Simulation summary

We ran r²SCAN on trigonal BaO6PtTa (space group P312) and found that its Curie temperature (Tc) is 56 K, its molecular-field ordering temperature is 97 K, its asymptotic Curie temperature is 97 K and its magnon band width is 90 meV.
We ran r²SCAN on cubic Co6RuSc12 (space group Im-3) and found that its Curie temperature (Tc) is 264 K, its molecular-field ordering temperature is 373 K and its asymptotic Curie temperature is 373 K.
When Co2AuZn3 (space group Cmmm) is calculated with r²SCAN, the Curie temperature (Tc) is 389 K, the molecular-field ordering temperature is 505 K, the asymptotic Curie temperature is 505 K and the magnon band width is 332 meV.
We ran r2SCAN+U on double perovskite MoO6Sr2Y and found that its Curie temperature (Tc) is 14 K, its molecular-field ordering temperature is 21 K, its asymptotic Curie temperature is 21 K, its magnon band width is 29 meV, its spin wave stiffness parameter Dsw is 36 meV Å² and its Aex is 0.10 pJ/m.
When trigonal CrO8RbS2 (space group P-3) is calculated with r2SCAN+U, the Curie temperature (Tc) is 3.7 K, the molecular-field ordering temperature is 7.7 K, the asymptotic Curie temperature is 7.7 K and the magnon band width is 2.0 meV.
When orthorhombic Ni4RhY (space group Cmmm) is calculated with r²SCAN, the Curie temperature (Tc) is 258 K, the molecular-field ordering temperature is 371 K, the asymptotic Curie temperature is 369 K and the magnon band width is 666 meV.
We ran r2SCAN+U on monoclinic AcAl2CrO6 (space group C2/c) and found that its Curie temperature (Tc) is 6.2 K, its molecular-field ordering temperature is 17 K, its asymptotic Curie temperature is 17 K, its magnon band width is 5.9 meV, its spin wave stiffness parameter Dsw is 4.0 meV Å² and its Aex is 0.04 pJ/m.
We ran r2SCAN+U+rVV10 on NiF3 (space group P2/m) and found that its Curie temperature (Tc) is 6.2 K, its molecular-field ordering temperature is 16 K, its asymptotic Curie temperature is 16 K and its magnon band width is 6.6 meV.
When tetragonal AuFeSc2 (space group P4/mmm) is calculated with r²SCAN, the Curie temperature (Tc) is 881 K, the molecular-field ordering temperature is 1180 K and the asymptotic Curie temperature is 1180 K.
We ran r²SCAN on cubic Co6InSc12 (space group Im-3) and found that its Curie temperature (Tc) is 193 K, its molecular-field ordering temperature is 286 K and its asymptotic Curie temperature is 286 K.
We ran r²SCAN on triclinic bismuth nickel oxide and found that its Curie temperature (Tc) is 252 K, its molecular-field ordering temperature is 349 K, its asymptotic Curie temperature is -337 K and its magnon band width is 106 meV. Experimentally, it has a Curie temperature of 290 K (perovskite) and a Curie-Weiss temperature of -262 K (perovskite).
When monoclinic MoO6WZn2 (space group P21/c) is calculated with r2SCAN+U, the Curie temperature (Tc) is 81 K, the molecular-field ordering temperature is 123 K, the asymptotic Curie temperature is 79 K, the magnon band width is 82 meV, the spin wave stiffness parameter Dsw is 62 meV Å² and the Aex is 0.92 pJ/m.